{"compound": "rhombohedral tungsten(IV) sulfide", "method": "DFT (LDA)", "unit-cell volume (hexagonal axes, Z = 3) [Å³]": 153.6}
{"compound": "Nb2PdSe2S4", "space_group": "C2/m", "method": "r2SCAN+rVV10", "unit cell volume (Z = 2) [Å³]": 371.5}
{"compound": "Zr3Hg2CN", "space_group": "R3m", "method": "DFT (r2SCAN)", "unit cell volume (hexagonal axes) [Å³]": 353.2, "number of formula units Z": 3}
{"compound": "PdCo4Fe5", "space_group": "P4/mmm", "method": "DFT (PBE)", "unit cell volume [Å³]": 119.8, "number of formula units Z": 1}
{"compound": "Au3V", "space_group": "I4/mmm", "method": "DFT (r2SCAN)", "remark": "not the ground state", "volume of the unit cell [Å³]": 135.5, "number of atoms in the cell": 8, "volume per atom [Å³]": 16.94}
{"compound": "SnGe2", "space_group": "P-6m2", "method": "DFT (PBE)", "unit cell volume [Å³]": 334.4, "number of atoms in the cell": 12}
{"compound": "ruthenium monosilicide", "space_group": "R-3m", "method": "DFT (PBEsol)", "cell volume V (hexagonal axes) [Å³]": 74.02, "number of formula units Z": 3}
{"compound": "disodium metasilicate", "space_group": "Cmc21", "method": "DFT (r2SCAN)", "conventional cell volume [Å³]": 305.8, "number of formula units Z": 4}
{"compound": "CMn2", "space_group": "P-3m1", "method": "r2SCAN+rVV10", "cell volume V (Z = 1) [Å³]": 30.93, "volume per atom [Å³]": 10.31}
{"compound": "NaFr2AsBr6", "space_group": "Fm-3m", "method": "PET-MAD-S 1.6+D3(BJ) (machine-learned potential)", "unit cell volume (40 atoms) [Å³]": 1330}
{"compound": "Bi2Cr4O9F2", "space_group": "C2/m", "method": "PBE+U", "unit-cell volume [Å³]": 414.5, "number of atoms in the cell": 34, "volume per atom [Å³]": 12.19}
{"compound": "elemental tantalum", "space_group": "Im-3m", "method": "DFT (PBE)", "unit cell volume [Å³]": 36.66, "number of atoms in the cell": 2}